C40 NbSi₂ (P6₂22) by r2SCAN meta-GGA -> mean Bader basin volume (Nb) 13.7 Å³, mean Bader basin volume (Si) 15.0 Å³
ZrGeTe₄ (Cmc2₁) by r²SCAN+SOC (remark: The undoped crystal's own electrons and holes change the coefficient by 10 μV/K or more up to 10¹⁹ per cm³ at 600 K and up to 10¹⁹ at 900 K, and the second set's often at heavier doping and lower temperature too. Those values, of which some even have their sign reversed, hang on the gap, and on giving electrons and holes the same relaxation time. r2SCAN usually makes a gap too narrow. HSE06 gives these bands a gap of 0.62 eV) -> undoped Seebeck coefficient with scattering by density of states (300 K) 240 μV/K, undoped Seebeck coefficient with scattering by density of states (600 K) 116 μV/K, undoped Seebeck coefficient with scattering by density of states (900 K) 68 μV/K